Simulation summary

Task: estimate the mBEEF result for Ir<sub>2</sub>InGa (space group P4/mmm).
Answer: volume of the unit cell 59.63 Å³ and number of formula units Z 1

Task: estimate the PBE result for Li<sub>4</sub>Br<sub>3</sub>Cl (space group Pm-3m).
Answer: unit cell volume (8 atoms) 160.2 Å³ and volume per atom 20.03 Å³

Q: What does HSE06 give for SrCdSnO<sub>4</sub> (space group P2/m)?
A: The unit cell volume is 191.9 Å³ and the number of formula units Z is 2.

Task: estimate the EAM (force field) result for L21 ZrNi<sub>2</sub>Al.
Answer: unit cell volume (16 atoms) 236.2 Å³

Q: What does r²SCAN give for SrCaGe (space group Pnma)?
A: The cell volume V (Z = 4) is 365.6 Å³.

Q: What does rVV10 give for Na<sub>2</sub>Be<sub>4</sub>(B<sub>2</sub>O<sub>5</sub>)(BO<sub>3</sub>)<sub>2</sub> (space group P1)?
A: The cell volume (Z = 8) is 1640 Å³ and the volume per atom is 9.760 Å³.

Task: estimate the PBEsol result for SmThGe<sub>2</sub> (space group Cmcm).
Answer: cell volume V (Z = 4) 407.2 Å³

Task: estimate the PET-OMat-S (machine-learned potential) result for AgAuIn<sub>2</sub>Se<sub>4</sub> (space group I-4).
Answer: conventional cell volume (Z = 2) 460.6 Å³

Q: What does r2SCAN+rVV10 give for K<sub>2</sub>TlAg<sub>3</sub>S<sub>3</sub> (space group Cmcm)?
A: The volume of the conventional unit cell (36 atoms) is 919.8 Å³.

Task: estimate the BEEF-vdW result for Ca2In (space group I4/mmm).
Answer: unit cell volume 205.7 Å³ and number of formula units Z 2

Task: estimate the r2SCAN+rVV10 result for Tl<sub>3</sub>AsS<sub>3</sub> (space group P2<sub>1</sub>3).
Answer: volume of the unit cell (Z = 4) 752.1 Å³ and volume per atom 26.86 Å³

Task: estimate the r²SCAN result for NpAu<sub>2</sub>Ge<sub>2</sub> (space group I4/mmm) (remark: not the ground state).
Answer: conventional cell volume (Z = 2) 202.4 Å³